DFT results

1. trigonal ordered Ga₀.₅Al₀.₅Se₀.₅S₀.₅ (space group P3m1): r2SCAN+rVV10 and r2SCAN longitudinal e_max 0.13 C/m², longitudinal piezoelectric d constant maximised over direction 4.7 pC/N, highest shear-mode piezoelectric charge coefficient 4.2 pC/N, abs(dh) 3.3 pC/N, max. longitudinal piezo voltage constant g 97.7 mV m/N, max. thickness-mode k² 1.1 %